First-principles data

With r²SCAN, we obtain for Cu₅Ag (space group Pmmm) a cell volume (Z = 1) of 74.82 Å³ and a volume per atom of 12.47 Å³.
With r²SCAN, we obtain for Be3B2 (space group R-3c) a cell volume (hexagonal axes, 30 atoms) of 230.1 Å³.
With SCAN, we obtain for Nb₂VS₃ (space group R32) a cell volume (hexagonal axes, 18 atoms) of 269.6 Å³ and a volume per atom of 14.98 Å³.
With GGA-PBE, we obtain for Sn₃Ge (space group Cc) a cell volume of 491.4 Å³, a number of formula units Z of 4 and a volume per atom of 30.71 Å³.
Calculations on SrTiO₃ (strontium titanium trioxide) (space group R3m) with GGA-PBEsol yield a cell volume (hexagonal axes) of 177.7 Å³ and a number of formula units Z of 3.
With LDA, we obtain for BeCu2SiS4 (space group Ama2) a cell volume (32 atoms) of 508.9 Å³.
With r2SCAN+rVV10, we obtain for In₂GeTe (space group I4̄2d) a cell volume of 515.0 Å³ and a number of atoms in the cell of 16.
With r2SCAN+rVV10, we obtain for K4Ba2GeP4 (space group Cc) a cell volume (44 atoms) of 1360 Å³.
With GGA-PBEsol, we obtain for Ce₃Tl₃Se₂STe₃ (space group Cm) a cell volume of 758.7 Å³, a number of formula units Z of 2 and a volume per atom of 31.61 Å³.
With PET-OMat-S (machine-learned potential), we obtain for Mg₂ScPd (space group F4̄3m) a cell volume of 303.7 Å³ and a number of atoms in the cell of 16.
Calculations on Mn2Ga2O5 (space group Ima2) with PBE+U yield a cell volume of 410.4 Å³ and a number of formula units Z of 4.
Calculations on LiAg₂Cd (space group Fm3̄m) with GGA-PBE yield a cell volume of 289.4 Å³, a number of formula units Z of 4 and a volume per atom of 18.09 Å³.
Calculations on Ti₅In₂Sn (space group I4/mmm) with r²SCAN yield a cell volume of 295.1 Å³ and a number of atoms in the cell of 16.
With optB88-vdW, we obtain for CaCl2-type CaBr2 (space group Pnnm) a cell volume of 193.9 Å³ and a number of formula units Z of 2.
With GGA-PBEsol, we obtain for LaC₃O₆H₃ (space group R3m) a cell volume (hexagonal axes, Z = 3) of 408.4 Å³.
Calculations on NaMoO₂ (space group R3̄m) with r²SCAN yield a cell volume (hexagonal axes) of 125.9 Å³ and a number of atoms in the cell of 12.